First-principles data

Calculations on triclinic Li2Mo3S4 in P1 with r2SCAN + spin-orbit coupling yield a valence-band spin splitting Δv of 3 meV and a conduction-band spin splitting Δc of 1 meV.
With HSE06 hybrid DFT, we obtain for monoclinic CsRbTl2F4 in P2/m a theoretical Eg (direct) of 4.50 eV, a theoretical Eg (with SOC) of 4.29 eV and a theoretical minimum direct band gap with spin-orbit coupling of 4.29 eV.
Calculations on Cmcm ScSi(001) on R-3c CaCO3(10-14) with r2SCAN+rVV10 with HSE06 band edges (remark: this method failed a lab check: a barrier's change between two metals on one substrate) yield an Ec − EF at the interface of 2.78 eV and an EF − Ev at the interface of 4.36 eV.
With r2SCAN+U, we obtain for trigonal LiBaCeBr6 in P-31c a density-of-states mass of conduction electrons of 30 m₀, a CB effective density of states at 300 K of 4.1e+21 cm⁻³, a spacing of the two lowest conduction bands in the spin channel of the CBM of 0.00 eV, an energy separation to the opposite-spin conduction band minimum of 0.86 eV, a m*_DOS,h of 24 m₀ and a valence band effective density of states Nv at 300 K of 3e+21 cm⁻³.
Calculations on cubic EuF2 in Fm-3m with r2SCAN meta-GGA yield an elastic modulus of 86 GPa.
Calculations on tetragonal ScPt2Cu in I4/mmm with r2SCAN meta-GGA yield a softest optical mode frequency at q = 0 (negative if unstable) of 109.0 cm^-1.
Calculations on Nb4AuInC2 in P-6m2 with r2SCAN meta-GGA yield a bare Drude plasma energy of 3.57 eV, a lowest bare plasma energy over all polarisations of 2.44 eV, an energy of the lowest-lying plasmon of 17.09 eV, a plasmonic FOM (−Re ε/Im ε) at 633 nm of 0.04, a total solar absorptance of an opaque surface of 43 % and a visible transmittance T_vis at a film thickness of 10 nm of 24 %.
With r2SCAN+rVV10, we obtain for Tl4CeSe4 in C2/m an atomic volume of 30 A^3/atom.
With r2SCAN meta-GGA, we obtain for Cu2Ti3O8 in C2/m a Pugh's ratio B/G of 2.07, a compressional wave velocity of 7.05 km s⁻¹, a transverse wave speed cT of 3.82 km s⁻¹, a vm of 4.27 km s⁻¹, a Debye characteristic temperature of 574 K and a lower limit of lattice thermal conductivity of 1.7 W/m·K.
With r2SCAN meta-GGA, we obtain for tetragonal Zr2Pd2CuAgIn2 in P-4m2 a 4d orbital population per Ag atom (occupied states) of 9.7, a mean energy of the filled silver 4d states measured from the Fermi level of -5.53 eV, a 5s orbital population per In atom (occupied states) of 1.2, a mean energy of the filled indium 5s states measured from the Fermi level of -6.40 eV, a 5p orbital population per In atom (occupied states) of 2.6 and a mean energy of the filled indium 5p states measured from the Fermi level of -2.89 eV.
Calculations on monoclinic SrP3 in C2/m (temp. 600 K) with r2SCAN meta-GGA yield a phonon frequency below which 50% of the heat is carried for a grain size of 100 nm of 54 cm^-1 and a phonon frequency below which 90% of the heat is carried for a grain size of 100 nm of 123 cm^-1.
Calculations on a film of LiNbO3 (11-20) on tetragonal GeO2 (100) with r2SCAN+rVV10 with HSE06 band edges yield a valence band discontinuity ΔEv (positive if higher in LiNbO3) of -0.861 eV and a conduction band discontinuity ΔEc (positive if higher in LiNbO3) of 0.425 eV.